Calculated properties

Q: What does hybrid DFT (HSE06) give for B₅PAs₃Sb (R3m) ((101̄0) in-plane biaxial strain of +1%)?
A: The strain normal to the (10-10) plane is -0.294 %.